DFT results

With r²SCAN+rVV10, we obtain for CdBr2 (space group R-3m) an average Bader volume of Cd of 16.8 Å^3 and an average Bader volume of Br of 34.5 Å^3.

With r²SCAN+U+rVV10, we obtain for C3H9F6N3O2V2 (space group P2221) an average Bader volume of V of 7.3 Å^3, an average Bader volume of C of 10.2 Å^3, an average Bader volume of O of 19.2 Å^3, an average Bader volume of N of 13.7 Å^3, an average Bader volume of H of 3.5 Å^3 and an average Bader volume of F of 14.1 Å^3.

Calculations on V17Mn3Si12 (space group Amm2) with DFT-r2SCAN yield an average Bader volume of V of 10.4 Å^3, an average Bader volume of Mn of 11.5 Å^3 and an average Bader volume of Si of 16.2 Å^3.

With DFT-r2SCAN, we obtain for TaIr3 (space group P63/mmc) an average Bader volume of Ta of 11.2 Å^3 and an average Bader volume of Ir of 16.0 Å^3.

Calculations on La3PtCu (space group P-1) with DFT-r2SCAN yield an average Bader volume of La of 28.8 Å^3, an average Bader volume of Pt of 32.1 Å^3 and an average Bader volume of Cu of 26.8 Å^3.

Calculations on Tl4I3Br (space group P2/c) with r²SCAN+rVV10 yield an average Bader volume of Tl of 33.6 Å^3, an average Bader volume of I of 49.9 Å^3 and an average Bader volume of Br of 40.1 Å^3.

With r²SCAN+U, we obtain for lead nickel tungstate (Pb2NiWO6) (space group Fm-3m) an average Bader volume of Pb of 19.0 Å^3, an average Bader volume of Ni of 8.3 Å^3, an average Bader volume of W of 8.3 Å^3 and an average Bader volume of O of 11.9 Å^3.

With DFT-r2SCAN, we obtain for ZrFe4P12 (space group Im-3) an average Bader volume of Zr of 13.4 Å^3, an average Bader volume of Fe of 9.8 Å^3 and an average Bader volume of P of 14.8 Å^3.